r2SCAN+rVV10 run on TlGeI3 (space group #62) finished: hole mass (along b) = 0.77 m_e, hole mass (along a) = 1.0 m_e, hole mass (along c) = 1.1 m_e
DFT (r2SCAN) run on BaSr2Zn4 (space group #71) finished: interband ε2 (3 eV) = 3.3, interband ε2 (5 eV) = 3.1
DFT (r2SCAN) run on SrFeRuAs2 (space group #119) (remark: metallic, and in good metals electrons carry most of the heat) finished: bulk over shear modulus = 2.59, longitudinal sound speed = 4.23 km/s, transverse sound speed = 2.14 km/s, mean sound speed = 2.40 km/s, Debye temperature = 264 K, minimum lattice thermal conductivity = 0.65 W/(m K)
DFT (r2SCAN) run on Ti3CoPt2 (space group #123) finished: hydrostatic bulk modulus = 153 GPa
DFT (r2SCAN) run on Pd4Ag4Au5 (space group I4/m) finished: states at Fermi level with spin-orbit coupling = 0.30 per eV per atom
PET-OMat-S (machine-learned potential) run on PtCu2Al2 (space group #156), Cu_Al^{0} (9-fold site), relative to the pure elements, supercell of 30 atoms finished: defect formation energy = 0.98 eV
r2SCAN+rVV10 run on MgAsS3 (space group #12), temperature: 300 K finished: lattice thermal conductivity (a) = 9.6 W/(m K), lattice thermal conductivity (b) = 8.8 W/(m K), lattice thermal conductivity (c) = 2.8 W/(m K)
DFT (r2SCAN) run on NbGe2 on InAs(001) finished: interface energy = 1.28 J/m²